We ran HSE06+D3 on monoclinic ScBrI2 (C2/m, No. 12) and found that its conventional cell volume (Z = 4) is 583.8 Å³ and its volume per atom is 36.49 Å³.

We ran PET-OMat-S (machine-learned potential) on tetragonal LuInSn2 (P4/nmm, No. 129) and found that its volume of the conventional unit cell (Z = 2) is 202.1 Å³.

When wurtzite AlAs (P63mc) is calculated with HSE06+D3, the cell volume V (4 atoms) is 88.56 Å³.

We ran r²SCAN on trigonal MgTiWO6 (P3, No. 143) and found that its volume of the conventional unit cell (Z = 1) is 94.59 Å³.

When orthorhombic Ag5Zn6 (Immm, No. 71) is calculated with r²SCAN, the unit cell volume is 351.1 Å³ and the number of formula units Z is 2.

We ran GGA-PBEsol on tetragonal Hf2IrNi (P4/mmm, No. 123) and found that its unit cell volume is 64.66 Å³ and its number of atoms in the cell is 4.

We ran GGA-PBEsol on tetragonal TaMoCo5Ni (P4/mmm, No. 123) and found that its volume of the unit cell (Z = 1) is 91.09 Å³.

We ran MACE-MPA-0+D3(BJ) (machine-learned potential) on monoclinic Ga2AlP2Sb (Cm, No. 8) and found that its volume of the conventional unit cell is 272.2 Å³ and its number of formula units Z is 2.